Calculated properties

Formula; Space group; Functional; Result; measured
LuBe2C2; #164; r2SCAN; "D_calc 7.24 g/cm³; density of states at the Fermi energy 0.36 per eV per atom"; -
SmPd2Al3; #191; PBE; "D_calc 6.79 g/cm³; energy relative to competing phases -43 meV/atom; density of states at the Fermi energy 0.44 per eV per atom"; -
CdSO4; #63; r2SCAN; "D_calc 4.39 g/cm³; energy relative to competing phases -92 meV/atom; cohesive energy 4.10 eV atom⁻¹"; CdSO4 (rhombic, Pmn21): density = 4.69 g/cm³
Mg3As2Cl12; #143; r²SCAN+rVV10; "D_calc 2.52 g/cm³; energy relative to competing phases 12 meV/atom; cohesive energy 3.20 eV atom⁻¹"; -
NaMoF6; #225; r2SCAN; "D_calc 2.69 g/cm³; energy relative to competing phases -35 meV/atom; cohesive energy 4.34 eV atom⁻¹"; -
TiBe2H2; #191; PBE; "D_calc 3.12 g/cm³; energy relative to competing phases 169 meV/atom; cohesive energy 3.61 eV atom⁻¹; density of states at the Fermi energy 0.16 per eV per atom"; -
CdS; #194; PBEsol; "D_calc 5.973 g/cm³; mean NN distance 2.719 Å; cell parameter a 3.815 Å; c lattice constant 6.374 Å; minimum nearest-neighbour distance for Cd 2.719 Å"; CdS (greenockite, P63mc): density = 4.8 g/cm³ (specific gravity of mineral)
Ag3Au2Cd; #189; r2SCAN; "D_calc 12.94 g/cm³; energy relative to competing phases 3 meV/atom; cohesive energy 2.86 eV atom⁻¹; density of states at the Fermi energy 0.25 per eV per atom"; -
Y2FeTe4; R-3m; r2SCAN; "D_calc 5.53 g/cm³; cohesive energy 4.21 eV atom⁻¹"; -
TbNi2Sb2; #129; r2SCAN; "D_calc 9.00 g/cm³; energy relative to competing phases 93 meV/atom; density of states at the Fermi energy 0.39 per eV per atom"; -
delafossite CuTaN2; #166; PBE; "D_calc 8.99 g/cm³; energy relative to competing phases 164 meV/atom; cohesive energy 6.08 eV atom⁻¹"; -
V2BO4; #227; r²SCAN+U; "D_calc 4.97 g/cm³; density of states at the Fermi energy 0.05 per eV per atom"; -
Pb2FeVO6; P4mm; r²SCAN+U; "D_calc 7.75 g/cm³; energy relative to competing phases 102 meV/atom; density of states at the Fermi energy 0.05 per eV per atom"; -
TlPbLaSe6; #97; r2SCAN; "D_calc 6.82 g/cm³; energy relative to competing phases 68 meV/atom; cohesive energy 3.51 eV atom⁻¹"; -
Rb2LiTlF6; #225; r2SCAN; "D_calc 5.38 g/cm³; cohesive energy 3.74 eV atom⁻¹"; -
CsRb4AgAu4; #123; r2SCAN; "D_calc 6.33 g/cm³; cohesive energy 2.25 eV atom⁻¹; density of states at the Fermi energy 0.052 per eV per atom"; -